With PET-OMAD-S (machine-learned potential), we obtain for InNb2O8Sc in P2 a mean linear thermal expansion coefficient at 300 K of 4.205 10⁻⁶/K, a mean Grüneisen parameter at 300 K of 0.772, a heat capacity at constant pressure at 300 K of 229.9 J/(mol K) and an entropy at 298.15 K of 222.4 J/(mol K).
Calculations on Y2VPO8 in I-4m2 with PET-OMAD-S (machine-learned potential) yield a mean linear thermal expansion coefficient at 300 K of 4.662 10⁻⁶/K, a thermal expansion coefficient across the c axis at 300 K of 4.036 10⁻⁶/K, a thermal expansion coefficient along the c axis at 300 K of 5.913 10⁻⁶/K, a mean Grüneisen parameter at 300 K of 0.775, a heat capacity at constant pressure at 300 K of 213.8 J/(mol K) and an entropy at 298.15 K of 212.4 J/(mol K).
Calculations on scheelite-type O4VY with PET-OMAD-S (machine-learned potential) yield a mean linear thermal expansion coefficient at 300 K of 6.766 10⁻⁶/K, a mean Grüneisen parameter at 300 K of 1.139, a heat capacity at constant pressure at 300 K of 112.80 J/(mol K) and an entropy at 298.15 K of 110.10 J/(mol K). In the lab, O4VY (I41/amd) shows a linear thermal expansion coefficient of 7.3 10⁻⁶/K. In the lab, O4VY (zircon, I41/amd) shows a heat capacity of 115 J/(mol K) (298 K).
Calculations on rock-salt SnTe in Fm-3m with PET-OMAD-S (machine-learned potential) yield a mean linear thermal expansion coefficient at 300 K of 15.87 10⁻⁶/K, a mean Grüneisen parameter at 300 K of 1.568, a heat capacity at constant pressure at 300 K of 50.30 J/(mol K) and an entropy at 298.15 K of 99.94 J/(mol K). When it is measured, the linear thermal expansion coefficient is 21.3 10⁻⁶/K (298 K), the heat capacity is 12 cal/(mol K) (NaCl type, 300 K) and the standard entropy is 101 J/(mol K) (298 K).
Calculations on K2PtCl6-type H6K2Si with DFT (r2SCAN) (remark: doubtful) yield a mean linear thermal expansion coefficient at 300 K of 36.97 10⁻⁶/K, a mean Grüneisen parameter at 300 K of 1.600, a heat capacity at constant pressure at 300 K of 108.54 J/(mol K) and an entropy at 298.15 K of 124.47 J/(mol K).
With DFT-PBEsol, we obtain for rock-salt BrNa a mean linear thermal expansion coefficient at 300 K of 39.80 10⁻⁶/K, a mean Grüneisen parameter at 300 K of 1.673, a heat capacity at constant pressure at 300 K of 51.48 J/(mol K) and an entropy at 298.15 K of 86.32 J/(mol K). As measured, it has a linear thermal expansion coefficient of 43 10⁻⁶/K (NaCl type), a Grüneisen parameter of 1.56, a heat capacity of 51.38 J/(mol K) (298 K) and a standard entropy of 87.2 J/(mol K) (298 K).
Calculations on CaO4W in I41/a with PET-OMAD-S (machine-learned potential) yield a mean linear thermal expansion coefficient at 300 K of 9.962 10⁻⁶/K, a mean Grüneisen parameter at 300 K of 0.985, a heat capacity at constant pressure at 300 K of 114.96 J/(mol K) and an entropy at 298.15 K of 131.52 J/(mol K). Measurements on CaO4W (I41/a) find a linear thermal expansion coefficient of 14.1 10⁻⁶/K (scheelite, polycrystal, 298 to 1123 K, dilatometry), a Grüneisen parameter of 1.177 (tetragonal, 293 K, Hill average of measured adiabatic single-crystal elastic constants), a heat capacity of 113.3 J/(mol K) (tetragonal, 293 K) and a standard entropy of 126.4 J/(mol K) (single crystal, 298 K).
Calculations on ZnIn2Te4 in I-4 with PET-OMAD-S (machine-learned potential) yield a mean linear thermal expansion coefficient at 300 K of 7.884 10⁻⁶/K, a mean Grüneisen parameter at 300 K of 0.554, a heat capacity at constant pressure at 300 K of 170.38 J/(mol K) and an entropy at 298.15 K of 317.94 J/(mol K).